BaZn2O3 [Immm, No. 71] by HSE06 => net moment per formula unit 0.00 μB